DFT results

| compound | space group | case | functional | result |
|---|---|---|---|---|
| ordered Ge0.25Si0.75O2 | P3221, no. 154 | for T = 300 K | r2SCAN meta-GGA | cubic forces at classical thermal displacements percent of harmonic 13; four phonon percent of heat carrying phonons scattering 29; tunnelling percent of conductivity 14 |
| Y3ONS2 | C2/m, no. 12 | for T = 300 K | r2SCAN meta-GGA | cubic forces at classical thermal displacements percent of harmonic 15; four phonon percent of heat carrying phonons scattering 7; tunnelling percent of conductivity 2 |
| In7AlSb8 | F-43m | at 300 K | r2SCAN+rVV10 | cubic forces at classical thermal displacements percent of harmonic 19; four phonon percent of heat carrying phonons scattering 21 |
| SrCuO2 | Cmcm | at 600 K | r2SCAN meta-GGA | cubic forces at classical thermal displacements percent of harmonic 25; four phonon percent of heat carrying phonons scattering 10; tunnelling percent of conductivity 10 |